## Cu₂SrSiS₄ (space group I4̄2m)
r2SCAN meta-GGA results
cell volume V (16 atoms): 315.7 Å³